Calculated properties

Formula  Symmetry  Method  Result
Ba2FeInO5  Cmc21  r2SCAN+U  average phonon frequency of the Ba atoms 105 cm^-1; average phonon frequency of the Fe atoms 260 cm^-1; average phonon frequency of the In atoms 157 cm^-1; average phonon frequency of the O atoms 359 cm^-1
BiAgRbF5  C2/c  r²SCAN  electric field gradient (EFG) Vzz at rubidium nuclei -4.76 ×10²¹ V/m²; Rb quadrupolar asymmetry parameter ηQ 0.27; Rb NQCC (absolute value) 15.4 MHz; highest nuclear quadrupole resonance frequency of rubidium 7.77 MHz; electric field gradient (EFG) Vzz at silver nuclei 7.84 ×10²¹ V/m²; Ag quadrupolar asymmetry parameter ηQ 0.20